Computed values

Calculations on In2AsP (P-4m2) (+1.2% biaxial strain in the (001) plane) with DFT (r2SCAN) yield a lowest q = 0 optical phonon frequency ν_opt (minus sign if imaginary) of 62.29 cm^-1.
With DFT-PBEsol, we obtain for AgCuRu (P3m1) a lowest q = 0 optical phonon frequency ν_opt (minus sign if imaginary) of 82.33 cm^-1.
With DFT-PBEsol, we obtain for B1 LiCl (under biaxial strain of -3% in the (110) plane) a lowest q = 0 optical phonon frequency ν_opt (minus sign if imaginary) of 213.7 cm^-1.
Calculations on GaAlNP (Pmm2) with DFT-PBEsol yield a lowest q = 0 optical phonon frequency ν_opt (minus sign if imaginary) of 150.9 cm^-1.